{"formula": "Y₂Nb₂C₃", "sg": "C2/m", "xc": "r2SCAN meta-GGA", "remark": "metallic, and in good metals electrons carry most of the heat", "bulk over shear modulus": 1.40, "longitudinal sound speed [km/s]": 7.02, "transverse sound speed [km/s]": 4.24, "mean sound speed [km/s]": 4.69, "Debye temperature [K]": 558, "minimum lattice thermal conductivity [W/(m K)]": 1.4}